DFT results

DFT-r2SCAN gives Rb3Dy2ErO6 in C2/m a density-of-states mass of conduction electrons of 1.3 m_e, an effective density of states in the conduction band at 300 K of 3.7e+19 cm⁻³, an energy separation to the next conduction band of 0.91 eV, a hole effective mass of 2.2 m_e, a hole density-of-states effective mass of 6.7 m_e and a N<sub>V</sub> (300 K) of 4.4e+20 cm⁻³.
DFT-r2SCAN predicts that Sc<sub>2</sub>WO<sub>6</sub> in P4<sub>2</sub>/mnm, no. 136 has a density-of-states mass of conduction electrons of 5.7 m_e, an effective density of states in the conduction band at 300 K of 3.4e+20 cm⁻³, an energy separation to the next conduction band of 0.06 eV, a hole effective mass of 2.1 m_e, a hole density-of-states effective mass of 2.2 m_e and a N<sub>V</sub> (300 K) of 7.9e+19 cm⁻³.
r2SCAN+U gives LiMnP2O7 in C2 a density-of-states mass of conduction electrons of 2.7 m_e, an effective density of states in the conduction band at 300 K of 1.1e+20 cm⁻³, an energy separation to the next conduction band of the same spin of 2.53 eV, a hole effective mass of 6.4 m_e, a hole density-of-states effective mass of 8.8 m_e and a N<sub>V</sub> (300 K) of 6.5e+20 cm⁻³.
r2SCAN+rVV10 gives ZnF6 in P-1 a density-of-states mass of conduction electrons of 2.9 m_e, an effective density of states in the conduction band at 300 K of 1.3e+20 cm⁻³, an energy separation to the next conduction band of 0.48 eV, a hole effective mass of 3.2 m_e, a hole density-of-states effective mass of 15 m_e and a N<sub>V</sub> (300 K) of 1.4e+21 cm⁻³.
r2SCAN+rVV10 gives C10H24Br6Ga2P2 in P-1 a density-of-states mass of conduction electrons of 1.7 m_e, an effective density of states in the conduction band at 300 K of 5.4e+19 cm⁻³, an energy separation to the next conduction band of 0.16 eV, a hole effective mass of 2.4 m_e, a hole density-of-states effective mass of 3.2 m_e and a N<sub>V</sub> (300 K) of 1.4e+20 cm⁻³.
r2SCAN+rVV10 gives Cu(C<sub>2</sub>SO<sub>4</sub>F<sub>3</sub>)<sub>2</sub>·4H<sub>2</sub>O in P-1, no. 2 a density-of-states mass of conduction electrons of 8.5 m_e, an effective density of states in the conduction band at 300 K of 6.3e+20 cm⁻³, an energy separation to the next conduction band of the same spin of 2.09 eV, an energy offset to the CBM of the other spin channel of 2.14 eV, a hole effective mass of 37 m_e and a hole density-of-states effective mass of 9.8 m_e.
DFT-r2SCAN gives PbNiIO6 in P312 a density-of-states mass of conduction electrons of 3.1 m_e, an effective density of states in the conduction band at 300 K of 1.3e+20 cm⁻³, an energy separation to the next conduction band of the same spin of 2.08 eV, an energy offset to the CBM of the other spin channel of 0.88 eV, a hole effective mass of 1.7 m_e and a hole density-of-states effective mass of 1.7 m_e.
r2SCAN+rVV10 predicts that Na<sub>2</sub>TlNbSe<sub>4</sub> in Fmm2, no. 42 has a density-of-states mass of conduction electrons of 1.2 m_e, an effective density of states in the conduction band at 300 K of 3.2e+19 cm⁻³, an energy separation to the next conduction band of 0.45 eV, a hole effective mass of 0.90 m_e, a hole density-of-states effective mass of 1.4 m_e and a N<sub>V</sub> (300 K) of 4.1e+19 cm⁻³.
DFT-r2SCAN predicts that Rb<sub>2</sub>AuH<sub>3</sub> in C2/c, no. 15 has a density-of-states mass of conduction electrons of 0.53 m_e, an effective density of states in the conduction band at 300 K of 9.7e+18 cm⁻³, an energy separation to the next conduction band of 1.61 eV, a hole effective mass of 2.5 m_e, a hole density-of-states effective mass of 6.7 m_e and a N<sub>V</sub> (300 K) of 4.4e+20 cm⁻³.
DFT-r2SCAN gives Ag<sub>5</sub>SbSe<sub>4</sub> in Cmc2<sub>1</sub>, no. 36 a density-of-states mass of conduction electrons of 0.16 m_e, an effective density of states in the conduction band at 300 K of 1.6e+18 cm⁻³, an energy separation to the next conduction band of 0.40 eV, a hole effective mass of 0.75 m_e, a hole density-of-states effective mass of 0.75 m_e and a N<sub>V</sub> (300 K) of 1.6e+19 cm⁻³.
DFT-r2SCAN gives BaPtF in R-3m a density-of-states mass of conduction electrons of 0.37 m_e, an effective density of states in the conduction band at 300 K of 5.7e+18 cm⁻³, an energy separation to the next conduction band of 2.81 eV, a hole effective mass of 1.0 m_e, a hole density-of-states effective mass of 5.4 m_e and a N<sub>V</sub> (300 K) of 3.1e+20 cm⁻³.
r2SCAN+U gives Ba2MnTeO6 in Fm-3m a density-of-states mass of conduction electrons of 0.36 m_e, an effective density of states in the conduction band at 300 K of 5.3e+18 cm⁻³, an energy separation to the next conduction band of the same spin of 1.84 eV, a hole effective mass of 0.85 m_e, a hole density-of-states effective mass of 2.0 m_e and a N<sub>V</sub> (300 K) of 7.1e+19 cm⁻³.
r2SCAN+rVV10 predicts that BiNpCl<sub>6</sub> in R-3, no. 148 has a density-of-states mass of conduction electrons of 13 m_e, an effective density of states in the conduction band at 300 K of 1.2e+21 cm⁻³, an energy separation to the next conduction band of the same spin of 0.00 eV, an energy offset to the CBM of the other spin channel of 0.29 eV, a hole effective mass of 9.4 m_e and a hole density-of-states effective mass of 3.6 m_e.
r2SCAN+rVV10 gives Rb<sub>2</sub>K<sub>2</sub>OI<sub>2</sub> in I4/mmm, no. 139 a density-of-states mass of conduction electrons of 0.35 m_e, an effective density of states in the conduction band at 300 K of 5.3e+18 cm⁻³, an energy separation to the next conduction band of 0.79 eV, a hole effective mass of 2.2 m_e, a hole density-of-states effective mass of 6.7 m_e and a N<sub>V</sub> (300 K) of 4.3e+20 cm⁻³.
r2SCAN+U predicts that Cs3MnF7 in P4/mbm has a density-of-states mass of conduction electrons of 18 m_e, an effective density of states in the conduction band at 300 K of 2e+21 cm⁻³, an energy separation to the next conduction band of the same spin of 0.00 eV, an energy offset to the CBM of the other spin channel of 0.63 eV, a hole effective mass of 3.1 m_e and a hole density-of-states effective mass of 16 m_e.
r2SCAN+rVV10 predicts that Li<sub>3</sub>BaSb<sub>2</sub> in C2/m, no. 12 has a density-of-states mass of conduction electrons of 1.4 m_e, an effective density of states in the conduction band at 300 K of 4e+19 cm⁻³, an energy separation to the next conduction band of 1.37 eV, a hole effective mass of 0.50 m_e, a hole density-of-states effective mass of 1.0 m_e and a N<sub>V</sub> (300 K) of 2.6e+19 cm⁻³.
r2SCAN+U gives Ni<sub>2</sub>FeSbO<sub>6</sub> in R3, no. 146 a density-of-states mass of conduction electrons of 25 m_e, an effective density of states in the conduction band at 300 K of 3.1e+21 cm⁻³, an energy separation to the next conduction band of the same spin of 0.06 eV, a hole effective mass of 6.8 m_e, a hole density-of-states effective mass of 13 m_e and a N<sub>V</sub> (300 K) of 1.2e+21 cm⁻³.
r2SCAN+U predicts that RbCoO<sub>2</sub> in I-42d, no. 122 has a density-of-states mass of conduction electrons of 2.2 m_e, an effective density of states in the conduction band at 300 K of 8e+19 cm⁻³, an energy separation to the next conduction band of the same spin of 0.73 eV, a hole effective mass of 7.1 m_e, a hole density-of-states effective mass of 5.9 m_e and a N<sub>V</sub> (300 K) of 3.6e+20 cm⁻³.
r2SCAN+rVV10 predicts that Rb2RhCl4F2 in C2/m has a density-of-states mass of conduction electrons of 4.3 m_e, an effective density of states in the conduction band at 300 K of 2.2e+20 cm⁻³, an energy separation to the next conduction band of the same spin of 1.71 eV, an energy offset to the CBM of the other spin channel of 1.50 eV, a hole effective mass of 6.6 m_e and a hole density-of-states effective mass of 3.9 m_e.
DFT-r2SCAN gives Li<sub>2</sub>TcF<sub>6</sub> in P4<sub>2</sub>/mnm, no. 136 a density-of-states mass of conduction electrons of 43 m_e, an effective density of states in the conduction band at 300 K of 7e+21 cm⁻³, an energy separation to the next conduction band of the same spin of 0.00 eV, a hole effective mass of 9.0 m_e, a hole density-of-states effective mass of 8.5 m_e and a N<sub>V</sub> (300 K) of 6.2e+20 cm⁻³.
DFT-r2SCAN gives Ca<sub>8</sub>H<sub>2</sub>As<sub>4</sub>O in I4/mmm, no. 139 a density-of-states mass of conduction electrons of 1.5 m_e, an effective density of states in the conduction band at 300 K of 4.7e+19 cm⁻³, an energy separation to the next conduction band of 0.00 eV, a hole effective mass of 0.68 m_e, a hole density-of-states effective mass of 1.4 m_e and a N<sub>V</sub> (300 K) of 4e+19 cm⁻³.
r2SCAN+U gives LiUSiO<sub>5</sub> in C2/c, no. 15 a density-of-states mass of conduction electrons of 11 m_e, an effective density of states in the conduction band at 300 K of 9.4e+20 cm⁻³, an energy separation to the next conduction band of the same spin of 0.05 eV, a hole density-of-states effective mass of 43 m_e, a N<sub>V</sub> (300 K) of 7e+21 cm⁻³ and a VB1–VB2 splitting in the spin channel of the VBM of 1.12 eV.
r2SCAN+U predicts that Ca<sub>4</sub>Ni<sub>3</sub>CoSi<sub>8</sub>O<sub>24</sub> in P2, no. 3 has a density-of-states mass of conduction electrons of 13 m_e, an effective density of states in the conduction band at 300 K of 1.2e+21 cm⁻³, an energy separation to the next conduction band of the same spin of 0.29 eV, an energy offset to the CBM of the other spin channel of 0.32 eV, a hole effective mass of 41 m_e and a hole density-of-states effective mass of 8.2 m_e.
DFT-r2SCAN gives Th<sub>2</sub>PON in P3m1, no. 156 a density-of-states mass of conduction electrons of 1.1 m_e, an effective density of states in the conduction band at 300 K of 2.8e+19 cm⁻³, an energy separation to the next conduction band of 1.33 eV, a hole effective mass of 1.3 m_e, a hole density-of-states effective mass of 2.9 m_e and a N<sub>V</sub> (300 K) of 1.2e+20 cm⁻³.
DFT-r2SCAN predicts that HfTe<sub>3</sub>O<sub>8</sub> in Ia-3, no. 206 has a density-of-states mass of conduction electrons of 2.1 m_e, an effective density of states in the conduction band at 300 K of 7.8e+19 cm⁻³, an energy separation to the next conduction band of 0.00 eV, a hole effective mass of 9.9 m_e, a hole density-of-states effective mass of 12 m_e and a N<sub>V</sub> (300 K) of 1.1e+21 cm⁻³.
r2SCAN+U predicts that MgFe<sub>4</sub>(PO<sub>4</sub>)<sub>4</sub> in P-1, no. 2 has a density-of-states mass of conduction electrons of 27 m_e, an effective density of states in the conduction band at 300 K of 3.5e+21 cm⁻³, an energy separation to the next conduction band of the same spin of 0.10 eV, a hole effective mass of 26 m_e, a hole density-of-states effective mass of 21 m_e and a N<sub>V</sub> (300 K) of 2.4e+21 cm⁻³.
r2SCAN+rVV10 predicts that Fr<sub>2</sub>TlLaI<sub>6</sub> in Fm-3m, no. 225 has a density-of-states mass of conduction electrons of 27 m_e, an effective density of states in the conduction band at 300 K of 3.6e+21 cm⁻³, an energy separation to the next conduction band of 0.00 eV, a hole effective mass of 0.54 m_e, a hole density-of-states effective mass of 1.3 m_e and a N<sub>V</sub> (300 K) of 3.5e+19 cm⁻³.
DFT-r2SCAN gives Ga5P3Se3 in Pmm2 a density-of-states mass of conduction electrons of 0.24 m_e, an effective density of states in the conduction band at 300 K of 3e+18 cm⁻³, an energy separation to the next conduction band of 0.51 eV, a hole effective mass of 0.78 m_e, a hole density-of-states effective mass of 1.9 m_e and a N<sub>V</sub> (300 K) of 6.4e+19 cm⁻³.
r2SCAN+U predicts that LaMnAl<sub>11</sub>O<sub>19</sub> in P6<sub>3</sub>mc, no. 186 has a density-of-states mass of conduction electrons of 30 m_e, an effective density of states in the conduction band at 300 K of 4e+21 cm⁻³, an energy separation to the next conduction band of the same spin of 0.00 eV, a hole effective mass of 3.2 m_e, a hole density-of-states effective mass of 6.4 m_e and a N<sub>V</sub> (300 K) of 4.1e+20 cm⁻³.
r2SCAN+rVV10 gives C15H12BrN3O in P21 a density-of-states mass of conduction electrons of 12 m_e, an effective density of states in the conduction band at 300 K of 1.1e+21 cm⁻³, an energy separation to the next conduction band of 0.00 eV, a hole effective mass of 4.5 m_e, a hole density-of-states effective mass of 6.0 m_e and a N<sub>V</sub> (300 K) of 3.7e+20 cm⁻³.
r2SCAN+rVV10 predicts that FrZnCmS3 in Cmcm has a density-of-states mass of conduction electrons of 1.9 m_e, an effective density of states in the conduction band at 300 K of 6.6e+19 cm⁻³, an energy separation to the next conduction band of the same spin of 0.03 eV, a hole effective mass of 2.2 m_e, a hole density-of-states effective mass of 5.8 m_e and a N<sub>V</sub> (300 K) of 3.5e+20 cm⁻³.
r2SCAN+U predicts that MgFeRhO4 in P4122 has a density-of-states mass of conduction electrons of 18 m_e, an effective density of states in the conduction band at 300 K of 1.9e+21 cm⁻³, an energy separation to the next conduction band of the same spin of 0.00 eV, a hole effective mass of 3.6 m_e, a hole density-of-states effective mass of 3.4 m_e and a N<sub>V</sub> (300 K) of 1.5e+20 cm⁻³.